Computed values

According to r2SCAN meta-GGA, Sr₂Ir₃Zn [P6₃/mmc] has a unit cell volume of 231.2 Å³, a number of atoms in the cell of 12 and a volume per atom of 19.27 Å³.
According to MS2, high-pressure rhombohedral KO₃Cl has a unit cell volume (hexagonal axes, 15 atoms) of 250.9 Å³.